DFT results

Formula	Space group	Method	Result
Na2YNpSe4	P2/m	r²SCAN+rVV10	hole eff. mass (b direction) 0.25 m₀
LiCdScF₆ (lithium cadmium scandium fluoride)	P3̄1c	r2SCAN	hole effective mass m_h* in the (001) plane 3.8 m₀; hole effective mass along the c axis 2.6 m₀
K₃Ba₂PaO₆ (potassium barium protactinium oxide)	C2/m	r2SCAN	hole eff. mass (b direction) 3.2 m₀; m_h* (7° from a) 3.7 m₀; m* of holes at 7° from the normal to (001) 8.2 m₀
KCdAs (potassium cadmium arsenide)	P4/nmm	r²SCAN+rVV10	hole effective mass m_h* in the (001) plane 0.34 m₀; hole effective mass along the c axis 43 m₀
CaMg₁₄NiO₁₆ (calcium magnesium nickel oxide)	Pmmm	r²SCAN+U	m_h* along a 3.6 m₀; hole eff. mass (b direction) 18 m₀
BaInAsO	Pmc2₁	r²SCAN+rVV10	hole effective mass along the c axis 0.22 m₀; m_h* along a 1.8 m₀; hole eff. mass (b direction) 4.1 m₀
NaAg₄F₅ (sodium silver fluoride)	I4/m	r2SCAN	hole effective mass m_h* in the (001) plane 15 m₀; hole effective mass along the c axis 5.6 m₀
C12H14N4	P-1	r²SCAN+rVV10	m_h* along a 1.6 m₀; hole effective mass m_h* at 3° from [001] 3.4 m₀; effective mass of holes normal to the (010) plane 37 m₀
NaIrCl₆ (sodium iridium chloride)	C2/c	r²SCAN+rVV10	hole effective mass along the c axis 1.7 m₀; hole eff. mass (b direction) 3.7 m₀; effective mass of holes normal to the (100) plane 34 m₀
Lu₂CuO₄ (lutetium copper oxide)	I4/mmm	r2SCAN	hole effective mass m_h* in the (001) plane 0.32 m₀
Li₃AtBr₂	Cc	r²SCAN+rVV10	hole effective mass m_h* at 4° from [001] 1.1 m₀; hole effective mass at 4° from the normal to the bc plane 19 m₀
KCoUN3	P21/m	r2SCAN	hole eff. mass (b direction) 1.8 m₀; hole effective mass at 6° from [101] 3.4 m₀; hole effective mass at 9° from [101̄] 15 m₀
BaLaCuCoO₅	P4mm	r²SCAN+U	hole effective mass m_h* in the (001) plane 0.40 m₀
KMnP4O12	C2/m	r²SCAN+U	hole effective mass at 13° from [101̄] 46 m₀
Ag2CdZnF8	P-1	r2SCAN	hole effective mass m_h* at 26° from the b* axis 2.4 m₀; m_h* (27° from a) 7.4 m₀; hole effective mass at 11° from [11̄1̄] 22 m₀
ordered CuGa₀.₅Al₀.₅Te₂	I4̄	r²SCAN+rVV10	hole effective mass m_h* in the (001) plane 0.50 m₀; hole effective mass along the c axis 0.48 m₀
MgV2O4	C2/c	r²SCAN+U	hole effective mass at 6° from the normal to the bc plane 4.0 m₀; hole effective mass m_h* at 6° from [001] 5.8 m₀; hole eff. mass (b direction) 6.4 m₀
ordered Cs₀.₂₅K₀.₅Li₀.₂₅H	Cmcm	r2SCAN	m_h* along a 2.5 m₀; hole effective mass along the c axis 4.3 m₀; hole eff. mass (b direction) 4.8 m₀
Ra₂PbF₆ (radium lead fluoride)	Immm	r2SCAN	m_h* along a 1.7 m₀; hole eff. mass (b direction) 4.4 m₀
K2Sn(SH)6	R-3	r²SCAN+rVV10	hole effective mass m_h* in the (001) plane 3.0 m₀; hole effective mass along the c axis 1.5 m₀
Ba₃MnHf₂O₉ (barium manganese hafnium oxide)	P3̄m1	r²SCAN+U	hole effective mass m_h* in the (001) plane 2.2 m₀; hole effective mass along the c axis 2.6 m₀
LiLaNp₂O₈ (lithium lanthanum neptunium oxide)	Cmmm	r2SCAN	m_h* along a 21 m₀; hole eff. mass (b direction) 36 m₀
CaAgTeF	P4/nmm	r2SCAN	hole effective mass m_h* in the (001) plane 0.43 m₀
C₁₂H₁₁FeNO₅S	P1̄	r²SCAN+rVV10	hole effective mass at 17° from [11̄0] 12 m₀; hole effective mass at 12° from [111̄] 38 m₀